First-principles data

compound & symmetry & functional & modulus of elasticity in shear [GPa] & tensile modulus [GPa] & Poisson's ratio (μ) & calculated density [g/cm³] & bulk modulus (K) [GPa] & elastic anisotropy index Aᵁ \\
\hline
Al3Cu2IrZrHf2 & Amm2 & r2SCAN meta-GGA & 76.1 & 195 & 0.28 & 9.44 & 150 & 0.61 \\
CaLaZn2Si2 & P-3m1 & r2SCAN meta-GGA & 51.1 & 123 & 0.20 & 4.64 & 65.9 & 0.43 \\
La4RuRh2 & C2/m & r2SCAN meta-GGA & 17.0 & 46.7 & 0.37 & 7.97 & 57.2 & 1.0 \\
Sc8C4O & R-3m & r2SCAN meta-GGA & 74.3 & 182 & 0.23 & 3.45 & 110 & 0.59 \\